{"formula": "C4H12F2CuN20", "sg": "P4nc", "xc": "r2SCAN+D3(BJ)-ATM", "unit-cell volume [Å³]": 701.9, "number of formula units Z": 2}
{"formula": "BiAgTe2", "sg": "P4/mmm", "xc": "PET-OMAD-S (machine-learned potential)", "unit cell volume (Z = 1) [Å³]": 114.1}
{"formula": "Ga3Cu2Ni4Mn3", "sg": "Immm", "xc": "r2SCAN meta-GGA", "unit cell volume [Å³]": 295.2, "number of atoms in the cell": 24}
{"formula": "TaScBC", "sg": "Cmcm", "xc": "r2SCAN meta-GGA", "volume of the unit cell [Å³]": 194.4, "number of atoms in the cell": 16}
{"formula": "Cd7Mg8CaO16", "sg": "P-1", "xc": "r2SCANh", "cell volume V [Å³]": 355.5, "number of formula units Z": 1}
{"formula": "Lu2SeO5", "sg": "Aem2", "xc": "optPBE-vdW", "remark": "doubtful: the cell isn't fully relaxed", "unit cell volume (64 atoms) [Å³]": 912.4}
{"formula": "BaCO3", "sg": "C2/m", "xc": "r2SCAN+D3(BJ)", "volume of the unit cell (20 atoms) [Å³]": 309.6, "volume per atom [Å³]": 15.48}
{"formula": "BiSbS3", "sg": "Cm", "xc": "PBE+D3(BJ)", "unit cell volume [Å³]": 484.0, "number of formula units Z": 4}